cubic Cl6CrCs2Tl (Fm-3m, No. 225) by r2SCAN+U+rVV10 => mean Bader charge (Cs) 0.89 e, mean Bader charge (Tl) 0.78 e, mean Bader charge (Cr) 1.65 e, mean Bader charge (Cl) -0.70 e
tetragonal ordered Hf0.25Zr0.75Fe (P4/mmm, No. 123) by DFT (r2SCAN) => mean Bader charge (Hf) 1.24 e, mean Bader charge (Zr) 1.24 e, mean Bader charge (Fe) -1.24 e
Sr3CaRh (Ima2) by DFT (r2SCAN) => mean Bader charge (Sr) 0.82 e, mean Bader charge (Ca) 0.53 e, mean Bader charge (Rh) -2.98 e
orthorhombic Ag3Ca3Zn8 (Immm, No. 71) by DFT (r2SCAN) => mean Bader charge (Ca) 1.38 e, mean Bader charge (Ag) -0.51 e, mean Bader charge (Zn) -0.33 e
trigonal SiSn6Ti10 (P-31m, No. 162) by DFT (r2SCAN) => mean Bader charge (Ti) 1.09 e, mean Bader charge (Sn) -1.54 e, mean Bader charge (Si) -1.67 e
monoclinic Ag2S2Se2SnSr (C2, No. 5) by r2SCAN+rVV10 => mean Bader charge (Ag) 0.34 e, mean Bader charge (Sr) 1.59 e, mean Bader charge (Sn) 1.43 e, mean Bader charge (Se) -0.87 e, mean Bader charge (S) -0.98 e
monoclinic Ag2SbSe4Y (P2/m, No. 10) by DFT (r2SCAN) => mean Bader charge (Ag) 0.42 e, mean Bader charge (Y) 1.96 e, mean Bader charge (Sb) 1.02 e, mean Bader charge (Se) -0.95 e
orthorhombic barium iodide (Pnma, No. 62) by r2SCAN+rVV10 => mean Bader charge (Ba) 1.52 e, mean Bader charge (I) -0.76 e